[HSE06+D3(BJ)] triclinic zirconium gold chloride (ZrAuCl6) (space group P-1): unit-cell volume (Z = 1) = 196.6 Å³